crystal, space group, theory, result
Fe5Co, P2/m, PBEsol, unit cell volume 65.79 Å³; number of formula units Z 1
WPd4, I4/m, PBEsol, unit cell volume (Z = 2) 145.6 Å³
PtAgCu4, Cm, PBEsol, unit cell volume (Z = 2) 155.1 Å³; volume per atom 12.93 Å³
Sr, Fm-3m, PBEsol, unit cell volume (4 atoms) 207.5 Å³
Mg2HfZrPt4, P4/mmm, PET-MAD-S 1.6 (machine-learned potential), unit cell volume 137.6 Å³; number of formula units Z 1
alpha-Cr2O3, -, PBE, "unit cell volume (hexagonal axes, 30 atoms) 291.6 Å³; volume per atom 9.720 Å³"
In4BP3As2, R3m, PBE, "unit cell volume (hexagonal axes, Z = 3) 749.5 Å³"
AgAlSe2, P3m1, HSE06, unit cell volume 85.74 Å³; number of atoms in the cell 4
Au2SnSb2, R-3m, LDA, unit cell volume (hexagonal axes) 343.8 Å³; number of formula units Z 3; volume per atom 22.92 Å³
Sc4AuSe3, P2/c, PET-MAD-S 1.6 (machine-learned potential), unit cell volume 334.7 Å³; number of atoms in the cell 16
SrAg4Br8, R-3m, r²SCAN+rVV10, "unit cell volume (hexagonal axes, 39 atoms) 1163 Å³"
ordered CaS0.25Se0.75, Cmmm, PBEsol, unit cell volume (16 atoms) 393.9 Å³
Hf4PdCd, C2/m, PET-MAD-S 1.6 (machine-learned potential), unit cell volume 244.4 Å³; number of formula units Z 2
CaAl2Ge2, P-3m1, PBEsol, unit cell volume (5 atoms) 106.5 Å³
Ti3Rh6Sn2Ge, Immm, HSE12, unit cell volume (24 atoms) 354.6 Å³
CoNi4Si10, Immm, PW91, unit cell volume (30 atoms) 403.5 Å³
GeS2, P21/c, SevenNet-l3i5+D3(BJ) (machine-learned potential), unit cell volume (Z = 4) 278.4 Å³
Sc7Ni3P3S5, Pm, r2SCAN, unit cell volume (36 atoms) 621.4 Å³
C10H8N2O4S, P-1, r²SCAN+rVV10, unit cell volume (Z = 2) 502.0 Å³
MgTiO2, R-3m, r2SCAN, "unit cell volume (hexagonal axes, Z = 3) 114.5 Å³; volume per atom 9.540 Å³"
W3MoRh2, Fmm2, r2SCAN, unit cell volume 376.3 Å³; number of formula units Z 4
KLiFe2O4, P21, r2SCAN, unit cell volume (16 atoms) 231.7 Å³; volume per atom 14.48 Å³
Ti6SnSb, Amm2, r2SCAN, unit cell volume (Z = 2) 285.6 Å³
CuI, P-3m1, r²SCAN+D4, unit cell volume 106.2 Å³; number of formula units Z 2